{"compound": "Nb2Mn", "space_group": "I4/mcm", "method": "DFT-PBEsol", "lowest optical phonon at the zone centre (negative if imaginary) [cm⁻¹]": 28.14}